Computed values

At the r2SCAN+rVV10 level, AlBiSe2 (R-3m, No. 166) shows an absorption of a small sphere in water (400 to 700 nm) of 19 μm²/μm³ and an absorption of a small sphere in water (700 to 1350 nm) of 15 μm²/μm³.

According to DD-RSH-CAM, Li on Zn's site in LaZnPO (P4/nmm) has a transition level above valence band (0/-1) of 0.02 eV and a transition level below conduction band (0/-1) of 1.72 eV.

According to r2SCAN with HSE06 band edges, a La atom occupying a Sr lattice site in MgSrB2O5 (P2_1/c, No. 14) has a transition level above valence band (+1/-1) of 5.38 eV and a transition level below conduction band (+1/-1) of 1.25 eV.

At the r2SCAN level, Al2MgSi6O16 (P1, No. 1) shows a highest polar longitudinal frequency of 1252 cm-1.